{"formula": "zircon-type gadolinium vanadate", "xc": "GGA-PBE", "remark": "other calculations of this phase find no net moment", "net magnetic moment [μB/formula unit]": 7.00}
{"formula": "Ni5Sb2", "sg": "C2/m, #12", "xc": "r²SCAN", "total magnetic moment per formula unit [μB]": 0.00}
{"formula": "GaMn3", "sg": "Pm-3n, #223", "xc": "WC", "remark": "not the ground state; doubtful", "total spin moment per formula unit [μB]": 1.1}
{"formula": "FeLaSrO4", "sg": "I4mm, #107", "xc": "r2SCAN+U", "total magnetic moment [μB/formula unit]": 0.00}
{"formula": "Pu2NpBa3O9", "sg": "P-3m1, #164", "xc": "r2SCAN+U", "net moment [μB per formula unit]": 0.00}
{"formula": "Cs2Li3MgAs2", "sg": "P3m1", "xc": "r²SCAN", "magnetic moment [μB per formula unit]": 0.00}
{"formula": "NbCr2O6", "sg": "P42/mnm, #136", "xc": "r²SCAN", "magnetic moment [μB/formula unit]": 5.00}
{"formula": "barium arsenate (Ba3(AsO4)2)", "sg": "R-3m, #166", "xc": "r2SCANh", "magnetic moment [μB per formula unit]": 0.00}
{"formula": "Rh8Y3B8", "sg": "C222, #21", "xc": "GGA-PBE", "net magnetic moment [μB per formula unit]": 0.00}
{"formula": "Mn2Fe2HfZrSi4", "sg": "C222", "xc": "HSE", "remark": "another spin order may be lower", "total magnetic moment [μB per formula unit]": 11.73}
{"formula": "spinel CdIn2O4", "sg": "Fd-3m", "xc": "r²SCAN", "total magnetic moment [μB/formula unit]": 0.00}
{"formula": "Hf2TcCuSb2", "sg": "P-4m2", "xc": "GGA-PBE", "magnetic moment [μB per formula unit]": 0.00}
{"formula": "L12 Ni3Cr", "xc": "r²SCAN", "magnetic moment [μB/formula unit]": 2.21}
{"formula": "PdMnZr4P2", "sg": "Pm, #6", "xc": "PBEsol+SOC", "remark": "another spin order may be lower", "magnetic moment [μB/formula unit]": 2.00}
{"formula": "Hg5MgLi", "sg": "P4/mmm, #123", "xc": "GGA-PBEsol", "total spin moment per formula unit [μB]": 0.00}
{"formula": "Sn2U", "sg": "Cmmm, #65", "xc": "TASK", "remark": "other calculations of this phase find no net moment", "net magnetic moment per formula unit [μB]": 2.93}
{"formula": "MnCo2Fe3", "sg": "P-3m1, #164", "xc": "GGA-PBEsol", "magnetic moment [μB per formula unit]": 12.42}
{"formula": "HgICl", "sg": "I212121", "xc": "HSE06+D3", "magnetic moment per formula unit [μB]": 0.00}
{"formula": "USc2K2Te6", "sg": "C2/m, #12", "xc": "r2SCAN+rVV10", "net magnetic moment per formula unit [μB]": 0.00}
{"formula": "ReCdBa2O6", "sg": "Fm-3m, #225", "xc": "r²SCAN", "total spin moment [μB/formula unit]": 1.0}
{"formula": "potassium chromite (KCrO2)", "sg": "P63/mmc, #194", "xc": "r2SCAN+U", "net moment [μB per formula unit]": 0.00}
{"formula": "sodium orthoantimonate (Na3SbO4)", "sg": "P2/c, #13", "xc": "GGA-PBEsol", "total magnetic moment [μB per formula unit]": 0.00}
{"formula": "CsMoF6", "sg": "P-1", "xc": "r2SCAN+U", "remark": "the magnetic order is undecided", "magnetic moment [μB/formula unit]": 1.00}
{"formula": "beta-TeO2", "sg": "Pbca", "xc": "r2SCAN+D4", "net moment per formula unit [μB]": 0.00}
{"formula": "Co3Li4Sb5O16", "sg": "Cm, #8", "xc": "r2SCAN+U+rVV10", "net magnetic moment per formula unit [μB]": 0.00}
{"formula": "RuGa20Sc11O48", "sg": "P1, #1", "xc": "r²SCAN", "total spin moment per formula unit [μB]": 1.00}
{"formula": "spinel zinc cobaltite", "xc": "r²SCAN", "net magnetic moment per formula unit [μB]": 0.00}
{"formula": "La4BiO4Br", "sg": "Cmmm", "xc": "r²SCAN", "magnetic moment [μB/formula unit]": 0.00}
{"formula": "Mn2La2O3S2", "sg": "I4/mmm, #139", "xc": "WC", "net moment per formula unit [μB]": 0.00}
{"formula": "Pb5Rh3Ba", "sg": "P6/mmm, #191", "xc": "r²SCAN", "net moment [μB/formula unit]": 0.00}
{"formula": "KMoP2O8", "sg": "C2/m, #12", "xc": "r2SCAN+U", "remark": "the magnetic order is undecided", "net magnetic moment [μB per formula unit]": 1.00}
{"formula": "Pb3O4", "sg": "Pnnm", "xc": "r2SCAN+rVV10", "total spin moment [μB/formula unit]": 0.00}